Computed values

r2SCAN+rVV10 run on orthorhombic Ba2ScGaS5 [Cmc21, No. 36] finished: spontaneous polarisation = 31.6 μC/cm2, switching energy barrier ΔE (upper limit) = 175 meV/atom, upper bound on the polar well depth = 175 meV/atom, upper limit on the intrinsic ferroelectric switching field Esw = 86.6 MV/cm, energy of the nonpolar reference structure relative to the polar phase = 175 meV/atom
PBEsol, at 0 K, by one route run on koechlinite (Bi2MoO6) finished: spontaneous polarisation = 75.7 μC/cm2
r2SCAN+rVV10 run on orthorhombic BaCaMgAsP [Cmc21, No. 36] finished: spontaneous polarisation = 16.0 μC/cm2, switching energy barrier ΔE (upper limit) = 49.3 meV/atom, upper bound on the polar well depth = 49.3 meV/atom, upper limit on the intrinsic ferroelectric switching field Esw = 29.9 MV/cm, energy of the nonpolar reference structure relative to the polar phase = 49.3 meV/atom